Simulation summary

GW (G0W0 from r²SCAN) gives SrBi2Se4 (R-3m) a theoretical VBM–CBM gap of 1.4 eV.